| Formula | Method | Remark | Result |
|---|---|---|---|
| Cmcm Y$_3$Ge$_4$(001) on top of P$\bar{4}$m2 InGaSb$_2$(100) [zincblende (110)] | r2SCAN+rVV10 | this method failed a lab check: work of separation | work of separation (WoS) 1.29 J m-2 |
| Pna21 ZnGeN2(010) on I4/mcm Ba3SiO5(110) | r2SCAN+rVV10 | - | work of separation (WoS) 1.89 J m-2; shortest nearest-neighbor distance across the interface 1.84 Å; interfacial dipole 3.50 eV |